monoclinic Mo3Mn3IrPd (Pm, monoclinic) by DFT (LDA) -> cell volume V (Z = 1) 104.6 Å³
tetragonal Zr4MoGe3 (I4/mcm, tetragonal) by DFT (LDA) -> unit cell volume 562.9 Å³, number of formula units Z 4, volume per atom 17.59 Å³
cubic Li3PTe4 (P-43m, cubic) by DFT (PBEsol) -> cell volume 305.5 Å³, number of formula units Z 1
tetragonal Sr23Ca8GaO32 (P4/mmm, tetragonal) by r2SCAN0 -> cell volume V (Z = 1) 1026 Å³
monoclinic YLu3Sc4In2N10 (C2, monoclinic) by DFT (PBEsol) -> volume of the unit cell 495.0 Å³, number of formula units Z 2, volume per atom 12.37 Å³
CuHgSBr (P21/m) by hybrid DFT (HSE06) -> volume of the conventional unit cell (8 atoms) 210.9 Å³
monoclinic Na3CeHo2S6 (C2/m, monoclinic) by DFT (r2SCAN) -> cell volume V 556.6 Å³, number of formula units Z 2
tetragonal Ti2Co2Cu2PbAl (P-4m2, tetragonal) by DFT (PBEsol) -> unit cell volume 109.0 Å³, number of atoms in the cell 8, volume per atom 13.63 Å³
trigonal TiO2 (P3221, trigonal) by PET-OMat-S (machine-learned potential) -> volume of the conventional unit cell 182.1 Å³, number of atoms in the cell 9
monoclinic HoSbBr6 (C2, monoclinic) by r2SCAN+rVV10 -> volume of the conventional unit cell 540.3 Å³, number of atoms in the cell 16
hexagonal ScTiN2 (P63/mmc, hexagonal) by DFT (r2SCAN) -> unit-cell volume 82.88 Å³, number of formula units Z 2
CsRbPdC2 (P3m1) by DFT (r2SCAN) -> cell volume V 140.3 Å³, number of atoms in the cell 5, volume per atom 28.07 Å³
GdCoGe2 (Cmcm) by DFT (r2SCAN) -> unit cell volume 277.0 Å³, number of atoms in the cell 16
hexagonal SrYIn (P63/mmc, hexagonal) by DFT (r2SCAN) -> unit-cell volume 192.7 Å³, number of atoms in the cell 6
monoclinic ScWO4 (P2/c, monoclinic) by r2SCAN+U -> volume of the unit cell (12 atoms) 137.3 Å³
trigonal KHf2As3 (P-3m1, trigonal) by r2SCAN+rVV10 -> volume of the unit cell (Z = 1) 141.1 Å³
monoclinic BaPb5O6 (C2/m, monoclinic) by DFT (PBEsol) -> unit cell volume 439.5 Å³, number of atoms in the cell 24
monoclinic Ti6CN5 (C2/m, monoclinic) by GFN1-xTB (tight binding) -> unit cell volume 223.7 Å³, number of atoms in the cell 24
LuPt2Si2 (I4/mmm) by DFT (PBE) -> conventional cell volume (10 atoms) 170.5 Å³
WSiGe (Pmmn) by PET-MAD-S 1.6 (machine-learned potential) -> cell volume V 170.3 Å³, number of atoms in the cell 12
rhombohedral Cd3ZnSe4 (R3m, rhombohedral) by Stillinger-Weber (force field) -> unit cell volume (hexagonal axes) 631.7 Å³, number of formula units Z 3, volume per atom 26.32 Å³
rhombohedral Cd3SnBr8 (R-3m, rhombohedral) by r2SCAN+rVV10 -> unit cell volume (hexagonal axes, 36 atoms) 1085 Å³
HgZnSeS (Cc) by MACE-MPA-0 (machine-learned potential) -> conventional cell volume 401.4 Å³, number of formula units Z 4, volume per atom 25.09 Å³
galena (PbS) (Fm-3m, cubic) by DFT (PBEsol) -> cell volume 215.6 Å³, number of formula units Z 4
tetragonal CsSrH2F (P4/mmm, tetragonal) by r2SCAN+D3(BJ)-ATM -> unit cell volume (Z = 1) 110.4 Å³
cubic Sc6Ni16Ge7 (Fm-3m, cubic) by DFT (r2SCAN) -> conventional cell volume (116 atoms) 1542 Å³
trigonal KYCoCl6 (P312, trigonal) by BEEF-vdW -> unit-cell volume (9 atoms) 266.3 Å³
orthorhombic AgCu2F5 (Cmcm, orthorhombic) by DFT (r2SCAN) -> cell volume (Z = 4) 409.0 Å³
trigonal ZrSn3S7Se (P3m1, trigonal) by r2SCAN+rVV10 -> unit cell volume (12 atoms) 280.8 Å³
Mg2ZnSe2S (Cmc21) by r2SCAN+rVV10 -> unit cell volume 565.7 Å³, number of formula units Z 4, volume per atom 23.57 Å³
Lu2ZnSi (P4/mmm) by DFT (r2SCAN) -> unit cell volume 80.01 Å³, number of formula units Z 1
orthorhombic Ra2SO (Imm2, orthorhombic) by hybrid DFT (HSE06) -> unit-cell volume 477.3 Å³, number of formula units Z 4